- L12 NbIr3(110)/tetragonal InGaSb2(100) [zincblende (110)] junction: r²SCAN+rVV10 (remark: this method failed a lab check: work of separation) interfacial work of separation 2.97 J/m^2
- Y3Au7Ga4 [C2/m], neutral gold vacancy, 2c site (0, 0, 0.5), under Au-rich conditions: r²SCAN (remark: ends as Ga on Au's site beside a vacancy of Ga) ΔE_f 0.9 eV
- GaVO4 [P2/c]: HSE06 (on a learned potential's structures, which DFT didn't relax again where its forces were small, with any size correction from that potential's own relaxations, and in HSE06's lattice) (remark: here with no correction for the supercell's size) O vacancy migration barrier along the lowest-energy path (HSE06) 1.09 eV
- CdZnSi2SbP3 [P1]: PBEsol (remark: doubtful) average high-frequency dielectric constant 12.94, directionally averaged long-wavelength refractive index 3.597
- Ag3VTe4 [P-43m]: PET-OMAD-S (machine-learned potential) E_form -0.1 eV per atom
- CdWSbO6 [P42nm]: r²SCAN+U E above hull 96 meV/atom, density ρ 7.79 g/cm^3
- BeCdSn2As4 [I-42m]: r²SCAN+rVV10 electric field gradient V_zz at Be -0.015 ×10²¹ V/m², quadrupole asymmetry parameter for beryllium 0.00, Be quadrupolar coupling constant C_Q (absolute value) 0.019 MHz, highest nuclear quadrupole resonance frequency of beryllium 0.009 MHz, electric field gradient V_zz at Cd 4.79 ×10²¹ V/m², quadrupole asymmetry parameter for cadmium 0.00
- MgTi3Se6 [P-31m]: r²SCAN+rVV10 volume per atom 21 Å³/atom